DFT results

NiAs-type SnCu / LDA (remark: doubtful) / mean magnitude of the group velocity on the Fermi surface 9.346 10⁵ m/s
La-In compound LaIn3 [Pm-3m, no. 221] / revPBE (remark: doubtful) / mean magnitude of the group velocity on the Fermi surface 5.738 10⁵ m/s
SbIn [Pm-3m], on the lattice of RhIn / LAK / mean magnitude of the group velocity on the Fermi surface 17.69 10⁵ m/s
InGaNAs [R3m, no. 160] / LDA (remark: doubtful) / mean magnitude of the group velocity on the Fermi surface 3.788 10⁵ m/s
Ni3Si (trinickel silicide) [Pm-3m, no. 221], P = 6 GPa / AM05 / mean magnitude of the group velocity on the Fermi surface 1.689 10⁵ m/s
NiAl (nickel monoaluminide) [R-3m, no. 166] / LDA (remark: doubtful) / mean magnitude of the group velocity on the Fermi surface 4.308 10⁵ m/s
Ca-Tl compound CaTl [Pm-3m, no. 221], at the lattice parameters of CaHg / GGA-PBEsol (remark: doubtful) / mean magnitude of the group velocity on the Fermi surface 9.532 10⁵ m/s
L12 PdCu3 [Pm-3m, no. 221] / GGA-PBEsol (remark: doubtful) / mean magnitude of the group velocity on the Fermi surface 6.226 10⁵ m/s